Computed values

Sr2LaCu2GaO7 [Ima2] by r2SCAN meta-GGA -> formation energy relative to the convex hull 0.0 meV per atom, atomisation energy per atom 5.26 eV per atom, calculated density 5.91 g/cc